Computed values

r²SCAN gives TaRu₅ (P6̄2m, No. 189) a unit-cell volume of 85.17 Å³ and a number of atoms in the cell of 6.
HSE06 gives Th₂NAsO (P3m1, No. 156) a volume of the unit cell (5 atoms) of 98.58 Å³ and a volume per atom of 19.72 Å³.
r²SCAN predicts that TiWCN (R3m, No. 160) has a volume of the conventional unit cell (hexagonal axes, Z = 3) of 120.6 Å³ and a volume per atom of 10.05 Å³.
r²SCAN predicts that K₃IrO₄ (I4/mmm, No. 139) has a unit cell volume of 280.8 Å³ and a number of atoms in the cell of 16.
r²SCAN gives LaZnPO (P4/nmm, No. 129) a conventional cell volume of 144.9 Å³, a number of formula units Z of 2 and a volume per atom of 18.11 Å³.
r²SCAN gives Na₃YBr₆ (Fm3̄m, No. 225) a unit cell volume (40 atoms) of 1382 Å³ and a volume per atom of 34.55 Å³.
r²SCAN gives Pb4SSe2Te (Pmm2) a unit cell volume of 244.2 Å³ and a number of formula units Z of 1.
rigid-ion Morse (force field) gives MgZnSiO4 (Cmc21) a conventional cell volume (28 atoms) of 254.4 Å³.
r²SCAN predicts that CaHgSb₂ (P4/nmm, No. 129) has a unit cell volume (Z = 2) of 218.2 Å³.
PET-MAD-S 1.6+D3(BJ) (machine-learned potential) gives AlRhF₆ (R3̄, No. 148) a cell volume (hexagonal axes) of 261.5 Å³ and a number of atoms in the cell of 24.
PET-OMat-S (machine-learned potential) gives RuAu (P4/nmm, No. 129) a cell volume V of 63.74 Å³ and a number of atoms in the cell of 4.
r²SCAN predicts that CaMgSi₂P₄ (I4̄, No. 82) has a volume of the conventional unit cell of 340.0 Å³ and a number of atoms in the cell of 16.
PBEsol gives ordered LuIn₀.₅Ga₀.₅O₃ (P3̄m1, No. 164) a cell volume V (10 atoms) of 134.2 Å³.
GFN1-xTB (tight binding) gives Cu6Si (R-3m) a cell volume (hexagonal axes) of 296.2 Å³, a number of formula units Z of 3 and a volume per atom of 14.10 Å³.
HSE06 predicts that ordered CdS₀.₂₅Te₀.₇₅ (Pmn2₁, No. 31) has a volume of the conventional unit cell of 521.8 Å³ and a number of atoms in the cell of 16.
r²SCAN gives NaGd2CuS4 (Cmcm) a unit cell volume (Z = 4) of 710.1 Å³.